First-principles data

crystal	symmetry	method	total magnetic moment [μB/formula unit]
tetragonal Os$_{3}$O$_{8}$Br$_{2}$	No. 139	r2SCAN+rVV10	0.00